Computed values

Task: estimate the r2SCAN result for the (Re_Mo + N_S) complex in 2H-molybdenum disulfide.
Answer: energy of the lowest-lying structure found with net charge 0 and pair distance 3.98 Å, referenced to the closest pair 0.10 eV, energy of the lowest-lying structure found with net charge 0 and pair distance 4.61 Å, referenced to the closest pair 0.33 eV and energy of the lowest-lying structure found with net charge 0 and pair distance 5.08 Å, referenced to the closest pair 0.10 eV

Task: estimate the r2SCAN result for the (F_O + F_O) complex in rutile titanium dioxide (remark: sensitive to the host's soft mode).
Answer: energy of the lowest-lying structure found with net charge +2 and pair distance 3.9 Å, referenced to the closest pair 0.53 eV, energy of the lowest-lying structure found with net charge +2 and pair distance 3.96 Å, referenced to the closest pair 0.61 eV and energy of the lowest-lying structure found with net charge +2 and pair distance 4.45 Å, referenced to the closest pair 0.09 eV

Task: estimate the r2SCAN result for the (V_Zr + F_O) complex in baddeleyite (zirconia) (remark: F_O–v_Zr can rearrange into a lower defect).
Answer: energy of the lowest-lying structure found with net charge -3 and pair distance 3.61 Å, referenced to the closest pair 0.84 eV, energy of the lowest-lying structure found with net charge -3 and pair distance 3.75 Å, referenced to the closest pair 0.94 eV, energy of the lowest-lying structure found with net charge -3 and pair distance 3.96 Å, referenced to the closest pair 0.91 eV, energy of the lowest-lying structure found with net charge -3 and pair distance 4.31 Å, referenced to the closest pair 0.89 eV, energy of the lowest-lying structure found with net charge -3 and pair distance 4.57 Å, referenced to the closest pair 0.91 eV and energy of the lowest-lying structure found with net charge -3 and pair distance 4.81 Å, referenced to the closest pair 0.88 eV

Q: What does r2SCAN give for the (V_Si + Ga_Si) complex in Si (silicon)?
A: The energy of the lowest-lying structure found with net charge -1 and pair distance 3.85 Å, referenced to the closest pair is 0.58 eV, the energy of the lowest-lying structure found with net charge -1 and pair distance 4.52 Å, referenced to the closest pair is 0.90 eV and the energy of the lowest-lying structure found with net charge -1 and pair distance 5.45 Å, referenced to the closest pair is 0.90 eV.

Q: What does r2SCAN give for the (Zn_Al + Si_Al) complex in alpha-alumina?
A: The energy of the lowest-lying structure found with net charge 0 and pair distance 3.85 Å, referenced to the closest pair is 0.33 eV.

Q: What does r2SCAN give for the (Si_Sc + F_O) complex in bixbyite scandium oxide?
A: The energy of the lowest-lying structure found with net charge +2 and pair distance 3.68 Å, referenced to the closest pair is 0.51 eV, the energy of the lowest-lying structure found with net charge +2 and pair distance 3.9 Å, referenced to the closest pair is 0.63 eV, the energy of the lowest-lying structure found with net charge +2 and pair distance 4.16 Å, referenced to the closest pair is 0.56 eV, the energy of the lowest-lying structure found with net charge +2 and pair distance 4.17 Å, referenced to the closest pair is 0.53 eV, the energy of the lowest-lying structure found with net charge +2 and pair distance 4.18 Å, referenced to the closest pair is 0.50 eV and the energy of the lowest-lying structure found with net charge +2 and pair distance 4.2 Å, referenced to the closest pair is 0.56 eV.

Task: estimate the r2SCAN result for C on Ga's site next to P on N's site in wurtzite GaN (P63mc) (remark: C_Ga–P_N(+1) can rearrange into a lower defect; C_Ga–P_N can rearrange into a lower defect).
Answer: energy of the lowest-lying structure found with net charge +1 and pair distance 3.23 Å, referenced to the closest pair 2.24 eV, energy of the lowest-lying structure found with net charge +1 and pair distance 3.73 Å, referenced to the closest pair 1.83 eV, energy of the lowest-lying structure found with net charge +1 and pair distance 3.74 Å, referenced to the closest pair 1.69 eV and energy of the lowest-lying structure found with net charge +1 and pair distance 4.54 Å, referenced to the closest pair 1.41 eV

Q: What does r2SCAN give for B on Si's site next to O on C's site in 3C-SiC (F-43m)?
A: The energy of the lowest-lying structure found with net charge +1 and pair distance 3.61 Å, referenced to the closest pair is 1.63 eV.

Q: What does r2SCAN give for Al on C's site next to N on C's site in C (Fd-3m)?
A: The energy of the lowest-lying structure found with net charge 0 and pair distance 2.52 Å, referenced to the closest pair is 2.25 eV, the energy of the lowest-lying structure found with net charge 0 and pair distance 2.95 Å, referenced to the closest pair is 2.31 eV and the energy of the lowest-lying structure found with net charge 0 and pair distance 3.56 Å, referenced to the closest pair is 2.44 eV.